Computed values

triclinic Cs6Sn2Bi5Sb (space group P1) by PBEsol (remark: doubtful: it relaxed to a cell whose proportions differ from the given one's by over 8%) => cell volume V (14 atoms) 640.7 Å³, volume per atom 45.77 Å³